DFT-r2SCAN gives VCu<sub>2</sub>Zn (Pmma, No. 51) a volume of the unit cell (80 atoms) of 992.8 Å³.
DFT-HSE06 gives CsLuCdTe<sub>3</sub> (Cmcm, No. 63) a cell volume of 910.3 Å³, a number of atoms in the cell of 24 and a volume per atom of 37.93 Å³.
PET-MAD-S 1.6 (machine-learned potential) predicts that Sn<sub>2</sub>Pb<sub>3</sub>S<sub>3</sub>Se<sub>2</sub> (R-3m, No. 166) has a unit cell volume (hexagonal axes) of 811.6 Å³ and a number of formula units Z of 3.
PET-OMAD-S (machine-learned potential) predicts that Sr2In3Sn (Cm) has a cell volume V (12 atoms) of 349.6 Å³ and a volume per atom of 29.14 Å³.
DFT-PBEsol predicts that Fe<sub>2</sub>Co<sub>3</sub>Ge (P-3m1, No. 164) has a cell volume (12 atoms) of 134.0 Å³.
r²SCAN+U gives Mn<sub>2</sub>WMoO<sub>6</sub> (P1, No. 1) a unit cell volume of 118.1 Å³ and a number of atoms in the cell of 10.
DFT-PBEsol gives Th<sub>5</sub>Sn<sub>3</sub>B (P6<sub>3</sub>/mcm, No. 193) a cell volume V of 486.9 Å³ and a number of formula units Z of 2.
PET-OMat-S (machine-learned potential) predicts that Zn3Se2Te (P3m1) has a unit cell volume (6 atoms) of 153.5 Å³.
DFT-r2SCAN gives Au<sub>4</sub>Ga<sub>3</sub>Sn<sub>3</sub> (P3m1, No. 156) a unit cell volume (Z = 1) of 214.9 Å³.
DFT-PBE gives AuCuSn<sub>2</sub> (P-3m1, No. 164) a unit cell volume of 86.75 Å³ and a number of formula units Z of 1.
DFT-PBEsol predicts that CaScAg2Ge2 (P-3m1) has a unit cell volume (Z = 1) of 119.7 Å³ and a volume per atom of 19.95 Å³.
PBEsol+D3 gives MgSbSe<sub>3</sub> (R-3, No. 148) a volume of the unit cell (hexagonal axes) of 767.2 Å³, a number of atoms in the cell of 30 and a volume per atom of 25.57 Å³.